DFT results

* Cu4P10Sn (R3m): DFT (r2SCAN) thermal pressure coefficient along the a axis at 300 K 1.7 MPa/K, compressive thermal stress along b per unit temperature rise in a fixed cell at 300 K 1.7 MPa/K, thermal pressure coefficient along the c axis at 300 K 2.3 MPa/K
* O3ScY (Ibca): DFT (r2SCAN) thermal pressure coefficient along the a axis at 300 K 3.5 MPa/K, compressive thermal stress along b per unit temperature rise in a fixed cell at 300 K 3.7 MPa/K, thermal pressure coefficient along the c axis at 300 K 3.6 MPa/K
* Ti3Sn (Cmcm): DFT (r2SCAN) thermal pressure coefficient along the a axis at 300 K 4.3 MPa/K, compressive thermal stress along b per unit temperature rise in a fixed cell at 300 K 2.2 MPa/K, thermal pressure coefficient along the c axis at 300 K 3.4 MPa/K
* BaAu2S2 (I41/amd): r2SCAN+rVV10 thermal pressure coefficient along the a axis at 300 K 1.2 MPa/K, compressive thermal stress along b per unit temperature rise in a fixed cell at 300 K 1.2 MPa/K, thermal pressure coefficient along the c axis at 300 K 0.49 MPa/K
* chalcopyrite CuInS2 (I-42d): DFT (r2SCAN) thermal pressure coefficient along the a axis at 300 K 1.9 MPa/K, compressive thermal stress along b per unit temperature rise in a fixed cell at 300 K 1.9 MPa/K, thermal pressure coefficient along the c axis at 300 K 2.0 MPa/K
* BaO5PdY2 (P4/mbm): DFT (r2SCAN) thermal pressure coefficient along the a axis at 300 K 5.4 MPa/K, compressive thermal stress along b per unit temperature rise in a fixed cell at 300 K 5.4 MPa/K, thermal pressure coefficient along the c axis at 300 K 4.3 MPa/K
* anti-CdCl2-type CY2: r2SCAN+rVV10 thermal pressure coefficient along the a axis at 300 K 1.9 MPa/K, compressive thermal stress along b per unit temperature rise in a fixed cell at 300 K 1.9 MPa/K, thermal pressure coefficient along the c axis at 300 K 0.73 MPa/K